C2H10N2O6P2Zn2 [No. 14], H vacancy, 4e site (0.14, 0.58, 0.93), in equilibrium with the decomposition products of the host / r2SCAN+rVV10 with HSE06 band edges (remark: further charges may be stable) / ΔEf(q = +1) with the Fermi energy at the VBM: -1.08 eV / ΔEf(q = 0) with the Fermi energy at the VBM: 1.71 eV / ΔEf(q = -1) with the Fermi energy at the VBM: 6.83 eV
La3Ga5SnO14 [No. 150], O vacancy, 6g position, fractional coordinates 0.08, 0.23, 0.76, growth environment where the defect forms most readily / r2SCAN with HSE06 band edges (remark: further charges may be stable; By its imaginary polar vibration the perfect crystal would distort at 0 K, and these numbers are for the undistorted form) / ΔEf(q = +2) with the Fermi energy at the VBM: -4.45 eV / ΔEf(q = +1) with the Fermi energy at the VBM: -1.09 eV / ΔEf(q = 0) with the Fermi energy at the VBM: 1.56 eV
AgScP2S6 [No. 163], N at the S position, at the allowed chemical potentials that minimize its formation energy / r2SCAN+rVV10 with HSE06 band edges (remark: further charges may be stable) / ΔEf(q = 0) with the Fermi energy at the VBM: 2.12 eV / ΔEf(q = -1) with the Fermi energy at the VBM: 2.98 eV
LiNbO3-type ZnTiO3 [R3c], Ti vacancy, in the growth that favours it most / r2SCAN with HSE06 band edges / ΔEf(q = +3) with the Fermi energy at the VBM: 3.31 eV / ΔEf(q = +1) with the Fermi energy at the VBM: 4.15 eV / ΔEf(q = 0) with the Fermi energy at the VBM: 5.73 eV / ΔEf(q = -1) with the Fermi energy at the VBM: 7.71 eV / ΔEf(q = -2) with the Fermi energy at the VBM: 9.53 eV / ΔEf(q = -3) with the Fermi energy at the VBM: 10.65 eV
cubic SrTiO3, Cl at the O position, at the allowed chemical potentials that minimize its formation energy / r2SCAN with HSE06 band edges (remark: further charges may be stable; The perfect crystal gains by a distortion that a defect or a carrier set off in another calculation, so it is probably unstable at 0 K, and these numbers are for the undistorted form) / ΔEf(q = 0) with the Fermi energy at the VBM: 2.67 eV
As2Se2S [No. 12], Se self-interstitial, at the allowed chemical potentials that minimize its formation energy / r2SCAN+rVV10 with HSE06 band edges (remark: further charges may be stable) / ΔEf(q = +4) with the Fermi energy at the VBM: 0.72 eV / ΔEf(q = +3) with the Fermi energy at the VBM: 0.75 eV
Bi3ScO6 [R-3], Sn on Bi's site, in the growth that favours it most / r2SCAN with HSE06 band edges / ΔEf(q = 0) with the Fermi energy at the VBM: 1.91 eV / ΔEf(q = -1) with the Fermi energy at the VBM: 3.68 eV
SrMg3SiN4 [No. 88], H interstitial, at the allowed chemical potentials that minimize its formation energy / r2SCAN with HSE06 band edges / ΔEf(q = +1) with the Fermi energy at the VBM: -0.90 eV / ΔEf(q = -1) with the Fermi energy at the VBM: 4.64 eV / ΔEf(q = -2) with the Fermi energy at the VBM: 8.44 eV / ΔEf(q = -3) with the Fermi energy at the VBM: 12.66 eV
Bi6WO12 [No. 148], N at the O position, 18f site at (0.04, 0.17, 0.88), most favorable growth conditions for the defect / r2SCAN+rVV10 with HSE06 band edges / ΔEf(q = +3) with the Fermi energy at the VBM: 0.33 eV / ΔEf(q = +2) with the Fermi energy at the VBM: 1.21 eV / ΔEf(q = 0) with the Fermi energy at the VBM: 3.40 eV / ΔEf(q = -1) with the Fermi energy at the VBM: 4.04 eV
marcasite-type RuP2, Ge at the P position, at the allowed chemical potentials that minimize its formation energy / r2SCAN with HSE06 band edges / ΔEf(q = -1) with the Fermi energy at the VBM: 1.38 eV
La6MoO12 [No. 148], F at the O position, 18f site at (0.04, 0.18, 0.89), most favorable growth conditions for the defect / r2SCAN with HSE06 band edges (remark: further charges may be stable) / ΔEf(q = +1) with the Fermi energy at the VBM: -2.48 eV / ΔEf(q = 0) with the Fermi energy at the VBM: 0.18 eV
Ba3Sn2P4 [No. 14], Ge at the P position, lattice site 4e (0.47, 0.07, 0.28), growth environment where the defect forms most readily / r2SCAN+rVV10 with HSE06 band edges / ΔEf(q = +1) with the Fermi energy at the VBM: 0.73 eV / ΔEf(q = 0) with the Fermi energy at the VBM: 0.92 eV / ΔEf(q = -1) with the Fermi energy at the VBM: 1.55 eV
Bi6TeO12 [No. 148], Te vacancy, at the allowed chemical potentials that minimize its formation energy / r2SCAN+rVV10 with HSE06 band edges / ΔEf(q = +1) with the Fermi energy at the VBM: 5.83 eV / ΔEf(q = -1) with the Fermi energy at the VBM: 8.07 eV / ΔEf(q = -6) with the Fermi energy at the VBM: 15.33 eV
Ag2CdSiTeSe3 [No. 8], Te vacancy, at the allowed chemical potentials that minimize its formation energy / r2SCAN+rVV10 with HSE06 band edges / ΔEf(q = +2) with the Fermi energy at the VBM: 1.46 eV / ΔEf(q = +1) with the Fermi energy at the VBM: 1.80 eV / ΔEf(q = 0) with the Fermi energy at the VBM: 1.54 eV / ΔEf(q = -1) with the Fermi energy at the VBM: 2.57 eV / ΔEf(q = -2) with the Fermi energy at the VBM: 3.65 eV
stannite-type Cu2HgSnTe4, Sn-on-Cu antisite defect, at the allowed chemical potentials that minimize its formation energy / r2SCAN+rVV10 with HSE06 band edges (remark: further charges may be stable) / ΔEf(q = +3) with the Fermi energy at the VBM: 1.20 eV / ΔEf(q = +2) with the Fermi energy at the VBM: 1.15 eV / ΔEf(q = +1) with the Fermi energy at the VBM: 1.15 eV / ΔEf(q = 0) with the Fermi energy at the VBM: 1.53 eV
Zn4TeSe3 [R3m], Se vacancy, site 3a at 0 0 0.56, in the growth that favours it most / r2SCAN+rVV10 with HSE06 band edges (remark: further charges may be stable) / ΔEf(q = +2) with the Fermi energy at the VBM: 1.39 eV / ΔEf(q = +1) with the Fermi energy at the VBM: 2.30 eV / ΔEf(q = 0) with the Fermi energy at the VBM: 2.29 eV / ΔEf(q = -1) with the Fermi energy at the VBM: 3.72 eV / ΔEf(q = -2) with the Fermi energy at the VBM: 4.82 eV / ΔEf(q = -3) with the Fermi energy at the VBM: 7.27 eV